compound  symmetry  theory  remark  result
Fe$_{2}$Pt$_{2}$CuNi$_{2}$  C2/m, No. 12  DFT (r2SCAN)  another spin order may be lower  total magnetization 8.07 μB per formula unit
Zn2Ga10SiAs2Te13  P1  r²SCAN+rVV10  -  total spin moment 0.00 μB per formula unit